Calculated properties

r2SCAN meta-GGA gives Va$_\text{N}^{×}$ in Zr$_{4}$GaN$_{2}$ (space group P6$_{3}$/mmc) a ΔM$_{tot}$ per vacancy of 1.26 Bohr magnetons.

r2SCAN meta-GGA predicts that Va$_\text{O}^{×}$ in Ag$_{2}$MgGeO$_{4}$ (space group I$\bar{4}$) has a ΔM$_{tot}$ per vacancy of 0.00 Bohr magnetons.